Calculated properties

- PtRh (R-3m): PBEsol cell volume (hexagonal axes, 6 atoms) 85.53 Å³, volume per atom 14.25 Å³
- B2NP (P-6m2): LDA cell volume 47.35 Å³, number of atoms in the cell 4, volume per atom 11.84 Å³
- ZrAu2NiO4 (P4/mmm): r2SCAN+U cell volume 200.0 Å³, number of atoms in the cell 16
- AuSrBa2 (P4/mmm): LDA cell volume 151.3 Å³, number of atoms in the cell 4, volume per atom 37.83 Å³
- PdFeZr2 (P4/mmm): r²SCAN cell volume (Z = 1) 70.34 Å³, volume per atom 17.59 Å³
- InCdCaNaBr6 (R3): HSE06 cell volume (hexagonal axes) 978.3 Å³, number of atoms in the cell 30, volume per atom 32.61 Å³
- FeHfB2 (Pnma): r²SCAN cell volume 166.4 Å³, number of formula units Z 4
- Ni2CoPtSi4 (Pm): GFN1-xTB (tight binding) (remark: doubtful: it relaxed to a cell whose proportions differ from the given one's by over 8%) cell volume (8 atoms) 111.8 Å³, volume per atom 13.97 Å³